First-principles data

(2 2 1)-oriented Mo4Fe4GeSi3 surface [Pmn21, orthorhombic], spin-unpolarized | PBEsol | surface energy γ 2.61 J/m2
Fe3Rh4 [C2/m], (001) surface | r2SCAN | surface energy γ 2.40 J/m2
(0 1 0)-oriented Nb3Co2NiSi3 surface [Pnma, orthorhombic] | r2SCAN | surface energy γ 2.87 J/m2
(1 0 1)-oriented Mn4Pd3Pt surface [I4/mmm, tetragonal] | r2SCAN | surface energy γ 1.62 J/m2
(2 0 1)-oriented YPaIr surface [Pnma, orthorhombic] | r2SCAN | surface energy γ 1.49 J/m2
(10-10)-oriented ThSe2 surface [P-62m, hexagonal] | r2SCAN | surface energy γ 0.36 J/m2
(11-20)-oriented Hf2CBi surface [P63/mmc, hexagonal], 5.1 Å slab | r2SCAN | surface energy γ 1.69 J/m2
ScGe2 [Cmcm], (131) surface | r2SCAN | surface energy γ 1.14 J/m2